r²SCAN+rVV10 predicts that Na2Sc2Sb2O in I4/mmm has a volume of the conventional unit cell (Z = 2) of 311.4 Å³.
GGA-PBEsol gives monoclinic BaCuSbSe3 in P21/m, No. 11 a volume of the conventional unit cell of 316.3 Å³ and a number of formula units Z of 2.